First-principles data

Compound & Symmetry & Method & Result \\
\hline
GeSn3O8 & Immm & PET-OMAD-S+D3(BJ) (machine-learned potential) & cell volume V 271.9 Å³; number of formula units Z 2 \\
IrPt & C2/m, no. 12 & DFT (PBE) & cell volume V 120.5 Å³; number of atoms in the cell 8 \\
K6AlO3 & P-1, no. 2 & r2SCAN meta-GGA & cell volume V 1411 Å³; number of formula units Z 4 \\
Y2CoSn2 & C2/m, no. 12 & r2SCAN meta-GGA & cell volume V 469.6 Å³; number of atoms in the cell 20; volume per atom 23.48 Å³ \\
InTe & C2/m, no. 12 & PBEsol+D3(BJ) & cell volume V 224.3 Å³; number of atoms in the cell 8; volume per atom 28.04 Å³ \\
Ni3Ga2Sb4 & P2_1/c, no. 14 & r2SCAN+rVV10 & cell volume V (18 atoms) 336.1 Å³; volume per atom 18.67 Å³ \\
ordered Ba0.5Sr0.5O & R-3m, no. 166 & r2SCAN+rVV10 & cell volume V (hexagonal axes, 12 atoms) 227.0 Å³ \\
GaSc3N4 & P-6m2 & DFT (PBE) & cell volume V 104.6 Å³; number of atoms in the cell 8; volume per atom 13.07 Å³ \\
HfGe & P-3m1, no. 164 & PET-MAD-S 1.6 (machine-learned potential) & cell volume V 81.78 Å³; number of atoms in the cell 4 \\
CaHfPt2Sn & I-4m2, no. 119 & PET-OMat-S (machine-learned potential) & cell volume V (Z = 2) 223.9 Å³ \\
Cs2PtHg & Cmcm, no. 63 & r2SCAN meta-GGA & cell volume V 594.7 Å³; number of formula units Z 4 \\
Al3Ga2N3Sb2 & R3m & DFT (PBE) & cell volume V (hexagonal axes) 516.3 Å³; number of formula units Z 3 \\